Computed values

[PBEsol] CrLiK₂H₆ in P3̄m1, no. 164 (remark: other calculations of this phase find no net moment): net magnetic moment = 3.0 μB per formula unit
[r2SCAN] CrCaF₆ in Fm3̄m, no. 225: total spin moment per formula unit = 2.0 μB
[PBEsol] Mn4FeAl5 in P4/mmm (remark: other calculations of this phase find no net moment): total magnetic moment = 8.62 μB per formula unit
[r2SCAN] Li2BaSb in P4/nmm: magnetic moment = 0.00 μB/formula unit
[PBEsol] Ag₃Ni₆Ru in P3m1, no. 156 (remark: another spin order may be lower): total magnetic moment = 2.40 μB per formula unit
[r2SCAN] CuSrN in Pnma, no. 62: total magnetic moment = 0.00 μB per formula unit
[r2SCAN] CrB-type YSi in Cmcm: net magnetic moment = 0.00 μB/formula unit
[r2SCAN+U] V₂Ti₂BeMgO₈ in Cmc2₁, no. 36: magnetic moment = 0.00 μB per formula unit